At the GW (G0W0 from r2SCAN) level, silver titanium oxide (Ag2Ti4O9) [C2/m, monoclinic] shows a computed bandgap of 3.5 eV.
At the r2SCAN+rVV10 level, hexagonal AgCoO2 (0001) with an orthorhombic ZrO2 (210) overlayer shows a work of separation of 1.29 J/m², a shortest nearest-neighbour distance across the interface of 2.05 Å and an interface dipole barrier of -0.868 eV.
At the DFT (r2SCAN) level, yttrium iron germanide (Y12Fe6Ge) [Im-3, cubic] shows an electron count per formula unit in the interstitial region of 0.83.
According to r2SCAN+rVV10 with HSE06 band edges, a terbium substitutional on cadmium in CdIn4As4Se [R3m, rhombohedral] (remark: 4f levels left out) has an E(0/+) - E_VBM of 0.43 eV and an E_CBM - E(0/+) of 0.01 eV.
According to r2SCAN+SOC, TlDySe2 [R-3m] has a ratio of electrical conductivity to relaxation time at 900 K without doping of 0.0020 ×10¹⁸ per Ω m s.
According to r2SCAN+U, Ni2Mn3Sb(PO4)6 [P1, triclinic] has an elastic stiffness C44 of 43.5 GPa, an elastic stiffness C55 of 31.1 GPa, an elastic stiffness C66 of 50.7 GPa, an elastic stiffness C14 of 1.1 GPa, an elastic stiffness C15 of -5.6 GPa and an elastic stiffness C16 of -10.1 GPa.
According to DFT (PBEsol), the Ca-Rh-Pt compound Ca2RhPt3 [R-3m, rhombohedral] has a frequency of the lowest Γ-point optical mode (negative values denote imaginary frequencies) of 78.89 cm-1.
According to DFT (r2SCAN), hafnium tantalum aluminum carbide (Hf2Ta2AlC3) [P6_3/mmc, hexagonal] (remark: metallic, and in good metals electrons carry most of the heat) has a bulk-to-shear modulus ratio of 1.32, a compressional wave velocity of 6.04 km/s, a vt of 3.71 km/s, a mean acoustic wave velocity of 4.09 km/s, a Debye temperature (ΘD) of 512 K and a minimum lattice thermal conductivity of 1.3 W m-1 K-1.
At the DFT (PBEsol) level, palladium gallium fluoride (PdGa2F6) [Fm-3m, cubic] (remark: doubtful: two programs disagree under PBEsol) shows a computed direct band gap of 1.205 eV.
According to DFT (r2SCAN), the Y-Ag-Zn compound YAgZn4 [P6/mmm, hexagonal] has an average Bader volume of Y of 16.3 Å3, an average Bader volume of Ag of 19.1 Å3 and an average Bader volume of Zn of 17.4 Å3.
At the DD-RSH-CAM level, a neodymium substitutional on palladium in strontium zinc palladium oxide (Sr2ZnPdO5) [Cmc2_1, orthorhombic] (remark: further charges may be stable; 4f levels left out) shows an E(−/0) - E_VBM of 0.81 eV and an E_CBM - E(−/0) of 2.14 eV.
According to DFT (r2SCAN), V9GaGeSi [Pmm2, orthorhombic] has a plasma energy of 2.54 eV, a Fermi velocity vF (rms) of 1.73 ×10⁵ m/s, a ρλ of 14.6 ×10⁻¹⁶ Ω m², a plasma frequency along the direction where it is lowest of 2.34 eV, a max. plasma freq. of 2.67 eV and a ρ × λ (best axis) of 13.1 ×10⁻¹⁶ Ω m².
At the DFT (r2SCAN) level, Sr2Rh4AuSn3 [P-4m2] shows an imaginary part of the interband dielectric function at 3 eV of 9.4 and an imaginary part of the interband dielectric function at 5 eV of 4.6.
According to hybrid DFT (HSE06), the boron–phosphorus complex (B(C)–P(Si)) in 3C-silicon carbide has a pairing energy ((B(C)–P(Si))^{+} formed from B(C)^{0} + P(Si)^{+}, > 0 is attractive) of 0.73 eV and a pairing energy ((B(C)–P(Si))^{0} formed from B(C)^{-} + P(Si)^{+}, > 0 is attractive) of 1.21 eV.
According to r2SCAN+U, InCrTeO6 [P-31c, trigonal] has an In-projected mean phonon frequency of 161 cm-1, a Cr-projected mean phonon frequency of 336 cm-1, a Te-projected mean phonon frequency of 261 cm-1 and an O-projected mean phonon frequency of 484 cm-1.
According to r2SCAN+rVV10, the MoSSe monolayer (Se side down)/Sb (01-12) interface has an unrelaxed work of separation W_sep of 0.354 J/m², a WF of the contact of 4.303 eV and a vacuum level change (sheet-covered minus bare surface) of 0.787 eV.